DFT results

According to r2SCAN+rVV10, C10H8BrNO2 in P-1 has a unit cell volume of 454.5 Å³ and a number of atoms in the cell of 44. According to GFN1-xTB (tight binding), HfSi5N8 in I-4 has a unit cell volume (28 atoms) of 309.0 Å³.